DFT results

r2SCAN+rVV10 predicts that a (001) slab of SrSeO$_3$ [No. 11] (remark: about 0.5 eV more on a face of like energy) has a surface ionization energy (IE) calculated with a semilocal XC functional of 5.83 eV and a surface electron affinity at the semilocal level of 1.66 eV. r2SCAN+rVV10 gives a (201) slab of SrSn$_2$Br$_6$ [No. 12] (atoms: as cut) a surface ionization energy (IE) calculated with a semilocal XC functional of 7.15 eV and a surface electron affinity at the semilocal level of 4.15 eV. r²SCAN gives the (01-12) surface of trigonal Cs2PrTe2I [P-3m1, no. 164] (against: GaAs) (remark: 4f levels left out) a surface ionization energy (IE) calculated with a semilocal XC functional of 4.50 eV and a surface electron affinity at the semilocal level of 2.57 eV. r²SCAN gives a (110) slab of Lu$_2$Hf$_2$O$_7$ [No. 40] (against: InP) a surface ionization energy (IE) calculated with a semilocal XC functional of 6.71 eV and a surface electron affinity at the semilocal level of 2.50 eV. r2SCAN+rVV10 predicts that the (100) surface of Ba2BeSiO2N2 [C2/m] has a surface ionization energy (IE) calculated with a semilocal XC functional of 1.46 eV and a surface electron affinity at the semilocal level of -1.86 eV.